Simulation summary

[r2SCAN+rVV10] K2AgZnCl5 [Cmc21]: E above hull = 30 meV atom⁻¹, cohesive energy Ec = 3.12 eV/atom, crystal density = 3.17 g/cm3